Within r2SCAN meta-GGA, UIr₂B₂C [I4/mmm] is found to have a formation energy of -0.56 eV/atom.